| formula | symmetry | method | largest Pockels coefficient [pm/V] | largest n3r [pm/V] | largest n3r over the permittivity along the field [pm/V] |
|---|---|---|---|---|---|
| Zn5TeSe4 | I-4m2, tetragonal | r2SCAN meta-GGA | 3.07 | 53.8 | 5.49 |
| Zn2SiS4 | I-42m, tetragonal | r2SCAN meta-GGA | 2.87 | 33.3 | 4.15 |
| Cd4TeSe3 | Pmm2 | r²SCAN and r²SCAN+rVV10 | 4.95 | 88.5 | 8.69 |
| Cd2MgSe2S | Cmc21, orthorhombic | r²SCAN and r²SCAN+rVV10 | 2.44 | 29.8 | 3.41 |
| Ca4SmO(BO3)3 | Cm | r2SCAN meta-GGA | 2.36 | 12.7 | 1.19 |